Calculations on tetragonal CrB with PBEsol+DMFT yield an electronic specific heat coefficient of 2.958 mJ/(mol K²).
With PBEsol+DMFT, we obtain for NbTaSi(110) (Fmmm) (4.4 Å thick layer) an electronic specific heat coefficient of 5.415 mJ/(mol K²).
With PBEsol+DMFT, we obtain for NiPtFe2Mn2 (Amm2) an electronic specific heat coefficient of 80.46 mJ/(mol K²).
With PBEsol+DMFT, we obtain for Ni2PtMo (I-4m2) an electronic specific heat coefficient of 11.180 mJ/(mol K²).
Calculations on a thin film exposing the (100) face of MnCr5 (thickness ≈ 13 Å, indexed as {100} in the underlying cubic cell, Mo substituted for the outermost Cr) with PBEsol+DMFT yield an electronic specific heat coefficient of 15.282 mJ/(mol K²).
With PBEsol+DMFT, we obtain for BiPd6Sc (P4/mmm) an electronic specific heat coefficient of 6.584 mJ/(mol K²).
With PBEsol+DMFT, we obtain for NiPt3(100) (I4/mmm) (3.8 Å thick layer) an electronic specific heat coefficient of 29.416 mJ/(mol K²).
With PBEsol+DMFT, we obtain for VHf2Se4Te2 (P3m1) an electronic specific heat coefficient of 44.226 mJ/(mol K²).
With PBEsol+DMFT, we obtain for Zn2NiIr2FeTa2 (P-4m2) an electronic specific heat coefficient of 10.856 mJ/(mol K²).
Calculations on VNb3CN3 (P3m1) with PBEsol+DMFT yield an electronic specific heat coefficient of 10.256 mJ/(mol K²).
With PBEsol+DMFT, we obtain for D019 Ti3In (P63/mmc) an electronic specific heat coefficient of 11.076 mJ/(mol K²).
Calculations on Ti2IClBr4 (Pm) (in the Zr2IClBr4 lattice) with PBEsol+DMFT yield an electronic specific heat coefficient of 64.504 mJ/(mol K²).
Calculations on AuFe4Ti5 (P4/mmm) with PBEsol+DMFT yield an electronic specific heat coefficient of 15.34 mJ/(mol K²).
Calculations on VW2S5Te (Cm) with PBEsol+DMFT yield an electronic specific heat coefficient of 16.290 mJ/(mol K²).
With PBEsol+DMFT, we obtain for MoSnTa2S6Se2 (Pm) (1/1 superlattice) an electronic specific heat coefficient of 11.17 mJ/(mol K²).
With PBEsol+DMFT, we obtain for NbMoCdC (P-3m1) an electronic specific heat coefficient of 7.208 mJ/(mol K²).
With PBEsol+DMFT, we obtain for Ga3Co2Zr3 (P-62m) an electronic specific heat coefficient of 12.632 mJ/(mol K²).
Calculations on Nb2NiS4Se2 (C2/m) ([001]–[010] shear strain: +1.2%) with PBEsol+DMFT yield an electronic specific heat coefficient of 4.581 mJ/(mol K²).
With PBEsol+DMFT, we obtain for GaNi2Ag (P4/mmm) an electronic specific heat coefficient of 3.028 mJ/(mol K²).
Calculations on ZnFe2RuC (P4/mmm) (+3.6% axial strain in the [001] direction) with PBEsol+DMFT yield an electronic specific heat coefficient of 93.15 mJ/(mol K²).
Calculations on rutile VO2(110) (6.4 Å thick layer) with PBEsol+DMFT yield an electronic specific heat coefficient of 25.791 mJ/(mol K²).
Calculations on In2Ir3CoZr2 (C222) with PBEsol+DMFT yield an electronic specific heat coefficient of 8.520 mJ/(mol K²).
Calculations on the (111) surface of Co (Fm-3m) (4.0 Å film) with PBEsol+DMFT yield an electronic specific heat coefficient of 18.93 mJ/(mol K²).
Calculations on NiCoFeMn (I-4m2) (at 3 GPa) with PBEsol+DMFT yield an electronic specific heat coefficient of 62.56 mJ/(mol K²).
Calculations on W6CoPtNi4 (Amm2) with PBEsol+DMFT yield an electronic specific heat coefficient of 22.97 mJ/(mol K²).
Calculations on W2NbTiN4 (Amm2) with PBEsol+DMFT yield an electronic specific heat coefficient of 5.968 mJ/(mol K²).
With PBEsol+DMFT, we obtain for AgCo7 (Fm-3m) an electronic specific heat coefficient of 243.84 mJ/(mol K²).
With PBEsol+DMFT, we obtain for Ru3Ca2O10 (C2/m) an electronic specific heat coefficient of 32.67 mJ/(mol K²).
Calculations on cubic SrRuO3 (Pm-3m) with PBEsol+DMFT yield an electronic specific heat coefficient of 38.430 mJ/(mol K²). Experimentally, SrRuO3 (Pnma) has a Sommerfeld coefficient of 33 mJ/(mol K²).
Calculations on Rh5Ni (Cmmm) (on the lattice of Rh5Pt) with PBEsol+DMFT yield an electronic specific heat coefficient of 42.012 mJ/(mol K²).
With PBEsol+DMFT, we obtain for VSeS (P-3m1) (2/2 superlattice) an electronic specific heat coefficient of 9.240 mJ/(mol K²).
Calculations on CoNi (P4/nmm) (2 + 2 superlattice) with PBEsol+DMFT yield an electronic specific heat coefficient of 35.70 mJ/(mol K²).